DFT results

PBEsol+U predicts that ordered Mg<sub>0.5</sub>Zn<sub>0.5</sub>SiSbAs [C2, No. 5] has a volume of the conventional unit cell (16 atoms) of 404.5 Å³.
r2SCAN meta-GGA predicts that Zr2Pd5Zn5 [Cm] has a volume of the conventional unit cell of 385.3 Å³, a number of atoms in the cell of 24 and a volume per atom of 16.05 Å³.
r2SCAN meta-GGA gives InOCl [Pmmn] a volume of the conventional unit cell of 121.9 Å³, a number of atoms in the cell of 6 and a volume per atom of 20.32 Å³.
r2SCAN meta-GGA gives MgHg3S3Te [P3m1] a volume of the conventional unit cell of 439.4 Å³ and a number of formula units Z of 2.
r2SCAN meta-GGA gives AsGaPt<sub>5</sub> [P4/mmm, No. 123] a volume of the conventional unit cell of 110.4 Å³ and a number of atoms in the cell of 7.
revTPSS gives Ba<sub>2</sub>Cu<sub>3</sub>NaS<sub>5</sub> [C2/m, No. 12] a volume of the conventional unit cell of 923.6 Å³ and a number of atoms in the cell of 44.
r2SCAN meta-GGA gives SrMn4O8 [C2/m] a volume of the conventional unit cell of 357.2 Å³ and a number of atoms in the cell of 26.
r2SCAN meta-GGA predicts that Al<sub>15</sub>C<sub>8</sub>Nb [P3m1, No. 156] has a volume of the conventional unit cell of 317.3 Å³ and a number of atoms in the cell of 24.
r2SCAN+rVV10 gives MAB phase Mn2AlB2 [Cmmm] a volume of the conventional unit cell (Z = 2) of 95.10 Å³.
r2SCAN+rVV10 predicts that AgCuZnSnSe4 [I-4] has a volume of the conventional unit cell of 389.6 Å³, a number of atoms in the cell of 16 and a volume per atom of 24.35 Å³.
DFT (PBE) predicts that alpha-LiGaO2 [R-3m] has a volume of the conventional unit cell (hexagonal axes, 12 atoms) of 110.0 Å³ and a volume per atom of 9.163 Å³.
r2SCAN+rVV10 gives Ca<sub>2</sub>HfTe<sub>4</sub> [Cmmm, No. 65] a volume of the conventional unit cell of 476.3 Å³, a number of formula units Z of 2 and a volume per atom of 34.02 Å³.
r2SCAN meta-GGA gives AlO<sub>5</sub>ScSi [P-1, No. 2] a volume of the conventional unit cell (Z = 4) of 329.3 Å³ and a volume per atom of 10.29 Å³.
PET-OMat-S (machine-learned potential) predicts that Na<sub>2</sub>O<sub>4</sub>U [Pbam, No. 55] has a volume of the conventional unit cell of 202.5 Å³ and a number of atoms in the cell of 14.
r2SCAN+D3(BJ) gives Se<sub>4</sub>SnTi [C2/m, No. 12] a volume of the conventional unit cell (Z = 2) of 291.0 Å³.
DFT (PBE) predicts that AlInO<sub>3</sub> [P6<sub>3</sub>/mmc, No. 194] has a volume of the conventional unit cell (Z = 2) of 112.2 Å³.
r2SCAN meta-GGA predicts that Nb<sub>2</sub>RuTa [P4/mmm, No. 123] has a volume of the conventional unit cell of 66.96 Å³, a number of formula units Z of 1 and a volume per atom of 16.74 Å³.
PET-MAD-S 1.6 (machine-learned potential) predicts that LiOsSiV [F-43m, No. 216] has a volume of the conventional unit cell (16 atoms) of 199.8 Å³.
MACE-MPA-0 (machine-learned potential) gives MgVIr4Ga2 [P4/mmm] a volume of the conventional unit cell (8 atoms) of 113.6 Å³.
HSE06+D3 gives HgO<sub>4</sub>S [P-42c, No. 112] a volume of the conventional unit cell (Z = 2) of 189.6 Å³.
DFT (PBEsol) predicts that CuNb<sub>2</sub>Ru [P4/mmm, No. 123] has a volume of the conventional unit cell of 180.0 Å³, a number of formula units Z of 3 and a volume per atom of 15.00 Å³.
MACE-MPA-0 (machine-learned potential) predicts that ordered KTa<sub>0.5</sub>Nb<sub>0.5</sub>O<sub>3</sub> [Pm, No. 6] has a volume of the conventional unit cell (10 atoms) of 134.0 Å³.
r2SCAN+U+rVV10 predicts that GeO<sub>6</sub>SnZr [P321, No. 150] has a volume of the conventional unit cell (Z = 3) of 302.1 Å³.
r2SCAN meta-GGA gives Ba<sub>3</sub>O<sub>6</sub>W [R-3, No. 148] a volume of the conventional unit cell (hexagonal axes) of 1109 Å³, a number of formula units Z of 6 and a volume per atom of 18.48 Å³.